Calculated properties

Sr3CuPtO6 [C2/c] by r2SCAN → rigidity modulus 54.9 GPa, Young's modulus of elasticity 141 GPa, Poisson ratio 0.28, calculated density 6.74 g/cm3, B 107 GPa, universal anisotropic index 0.30
Dy3Se2 [R-3m] by r2SCAN+rVV10 (remark: 4f moments left out) → max. atomic moment 0.16 Bohr magnetons, magnetisation μ0M 0.09 T, abs((N_↑ − N_↓)/(N_↑ + N_↓)) at EF 40 %
thortveitite (Sc2Si2O7) [C2/m], -2.4% biaxial strain in the (001) plane by PBEsol → lowest zone-center optical phonon frequency (negative if imaginary) 129.9 cm^-1, mean electronic dielectric constant ε∞ 3.598, directionally averaged long-wavelength refractive index 1.897 [experiment: unstrained Sc2Si2O7 (thortveitite, C2/m): refractive index = 1.809 (single crystal, at 589 nm, greatest principal value)]
C12H4Br4O2 [P2_1/c], at a pressure of 6 GPa by HSE06+D3(BJ) → lowest zone-center optical phonon frequency (negative if imaginary) 52.18 cm^-1
MoO3 [Pc] by r2SCAN+rVV10 and r2SCAN → centre of the most intense infrared absorption band 601 cm^-1, infrared intensity IIR of the strongest IR-active phonon 2067 km/mol, total integrated IR intensity 7534 km/mol, ωLO,max 1022 cm^-1
ZrSe2S [P2_1/m], electrons in the conduction band by HSE06+SOC → peak relaxation-time-normalized power factor at 600 K with S at least 100 μV K⁻¹ in absolute value 59 ×10¹⁰ W/(m K² s)
ZnMnGa4S8 [P-4] by HSE06 → calculated min. direct gap 3.43 eV
F-43m CdTe(110)/Fm-3m Mg2Sn(110) stack by r2SCAN+rVV10 → work of separation 1.06 J m-2, shortest interatomic distance across the interface 2.80 Å, interface dipole Δ 0.160 eV